Computed values

Task: estimate the r²SCAN result for ZrOsIrAl (F-43m).
Answer: net moment 0.00 μB/formula unit

Q: What does r²SCAN give for Sn3Pt2NiMg3 (Imm2)?
A: The net moment is 0.00 μB per formula unit.

Q: What does MS-B86bl give for ReKCl6 (R-3) (remark: another spin order may be lower)?
A: The magnetic moment is 2.0 μB/formula unit.

Q: What does HSE12s give for IrCoNb2Zr2Si4 (C222) (remark: another spin order may be lower)?
A: The total magnetic moment per formula unit is 3.56 μB.

Q: What does HSE06 give for Rb2Pd(CN)4 (P-1)?
A: The total magnetic moment is 0.00 μB per formula unit.

Task: estimate the r²SCAN+rVV10 result for CaNiC2N2 (R3m).
Answer: magnetic moment per formula unit 0.00 μB

Q: What does r²SCAN give for HfCaO3 (R-3)?
A: The net moment per formula unit is 0.00 μB.

Q: What does r²SCAN+rVV10 give for CdAg2SiTeS3 (Cm)?
A: The net magnetic moment is 0.00 μB/formula unit.